| crystal | symmetry | functional | remark | result |
|---|---|---|---|---|
| orthorhombic H3ISi | Cmc21, No. 36 | r²SCAN+rVV10 | - | unit cell volume (20 atoms) 390.8 Å³; volume per atom 19.54 Å³ |
| rhombohedral F2RaSr | R-3m, No. 166 | r²SCAN+rVV10 | - | cell volume V (hexagonal axes, Z = 3) 357.0 Å³; volume per atom 29.75 Å³ |
| rhombohedral cadmium chloride | R-3m, No. 166 | SCAN | - | volume of the unit cell (hexagonal axes, 9 atoms) 232.1 Å³; volume per atom 25.79 Å³ |
| Li6NiN3 | P2 | r2SCAN meta-GGA | - | cell volume V 231.8 Å³; number of formula units Z 2 |
| orthorhombic CuLa2OsSi4 | Amm2, No. 38 | SevenNet-0 (machine-learned potential) | - | cell volume V 303.8 Å³; number of atoms in the cell 16 |
| tetragonal Ga2YZn2 | I4/mmm, No. 139 | MACE-MPA-0 (machine-learned potential) | - | unit cell volume 184.8 Å³; number of atoms in the cell 10; volume per atom 18.48 Å³ |
| kesterite BeCu2Se4Sn | - | r²SCAN+SOC | - | unit-cell volume 344.7 Å³; number of formula units Z 2 |
| tetragonal Ba2CdPb7 | P-4m2, No. 115 | GGA-PBEsol | - | cell volume (10 atoms) 343.4 Å³ |
| monoclinic Ga2InLuO6 | Cm, No. 8 | GGA-PBEsol | - | volume of the conventional unit cell (Z = 2) 242.7 Å³; volume per atom 12.14 Å³ |
| orthorhombic F2InTl | Amm2, No. 38 | optB88-vdW | - | conventional cell volume 180.4 Å³; number of atoms in the cell 8 |
| PtCu6Al | R-3m | DFT-LDA | - | unit cell volume (hexagonal axes) 284.7 Å³; number of atoms in the cell 24 |
| orthorhombic BiInO4 | Cmcm, No. 63 | DFT-LDA | - | conventional cell volume (24 atoms) 353.2 Å³ |
| tetragonal Ir3MoRu3Ti | P4mm, No. 99 | vdW-DF2 | - | volume of the unit cell (Z = 1) 124.6 Å³; volume per atom 15.58 Å³ |
| monoclinic Br3O3ScY2 | C2/m, No. 12 | r2SCAN meta-GGA | - | unit-cell volume (Z = 4) 738.7 Å³ |
| La6O8(O2) | C2/m | r2SCAN meta-GGA | - | volume of the conventional unit cell (32 atoms) 525.8 Å³; volume per atom 16.43 Å³ |
| orthorhombic Ca2Ge5La3 | Cmcm, No. 63 | r2SCAN meta-GGA | - | unit cell volume 1046 Å³; number of atoms in the cell 40; volume per atom 26.14 Å³ |
| orthorhombic N6Sr | Fddd, No. 70 | SG4 | - | unit cell volume 834.9 Å³; number of atoms in the cell 56 |
| tetragonal Al3NbZn2 | P4/mmm, No. 123 | r2SCAN meta-GGA | - | unit cell volume 95.00 Å³; number of atoms in the cell 6 |
| rhombohedral FMgNSr | R3m, No. 160 | MS0 | - | cell volume (hexagonal axes) 219.6 Å³; number of atoms in the cell 12 |
| zabuyelite (Li2CO3) | C2/c | PET-MAD (a learned potential that was trained on r²SCAN), at its own relaxed structure and not DFT's | - | unit-cell volume (Z = 4) 231.4 Å³ |
| B2 NiGa | Pm-3m | r2SCAN meta-GGA | - | cell volume V 23.83 Å³; number of formula units Z 1 |
| NaBeAs | P63/mmc | MS0 | - | cell volume (Z = 2) 111.8 Å³; volume per atom 18.63 Å³ |
| tetragonal AgAu2CuIn2 | P-4m2, No. 115 | SevenNet-l3i5 (machine-learned potential) | - | volume of the conventional unit cell 130.5 Å³; number of formula units Z 1 |
| monoclinic CuNi2O8P2 | P21/c, No. 14 | PBE+U | - | unit-cell volume (26 atoms) 294.1 Å³; volume per atom 11.31 Å³ |
| zincblende Ge0.5Si0.5 | - | r2SCAN meta-GGA | - | unit-cell volume 170.5 Å³; number of atoms in the cell 8 |
| tetragonal niobium arsenide | I41md, No. 109 | DFT-LDA | - | unit cell volume (Z = 4) 134.4 Å³ |
| monoclinic F4In2Mg | C2/c, No. 15 | r2SCAN meta-GGA | - | unit-cell volume (Z = 4) 465.6 Å³ |
| hexagonal C7Mo6W | P-6m2, No. 187 | revTPSS | - | conventional cell volume 144.5 Å³; number of formula units Z 1 |
| cubic yttrium chromite | Pm-3m, No. 221 | PET-OMat-S (machine-learned potential) | not the ground state | unit-cell volume 57.00 Å³; number of atoms in the cell 5 |
| TcSi2 | I4/mmm | GGA-PBE | - | unit-cell volume (Z = 2) 79.02 Å³ |
| orthorhombic trifluorosilane | Cmc21, No. 36 | r²SCAN+rVV10 | - | unit cell volume 268.4 Å³; number of atoms in the cell 20 |
| Hf4Mo2GaC5 | P63/mmc | r2SCAN meta-GGA | - | cell volume V 305.0 Å³; number of atoms in the cell 24; volume per atom 12.71 Å³ |